{"compound": "chalcopyrite beryllium silicon nitride", "method": "r2SCAN, of the electrons alone, at long wavelengths", "linear birefringence": 0.009, "refractive index (RI)": 2.070}
{"compound": "ZnMnTi2O6 (zinc manganese titanium oxide)", "space_group": "#146", "method": "HSE06, on the structure from r2SCAN+U, of the electrons alone, at long wavelengths", "linear birefringence": 0.186, "refractive index (RI)": 2.228}
{"compound": "In4O9RuSi2Sn2", "space_group": "#139", "method": "r2SCANh, of the electrons alone, at long wavelengths", "linear birefringence": 0.085, "refractive index (RI)": 2.364}
{"compound": "SrCu2O2", "space_group": "I41/amd", "method": "r2SCAN, of the electrons alone, at long wavelengths", "linear birefringence": 0.071, "refractive index (RI)": 2.358}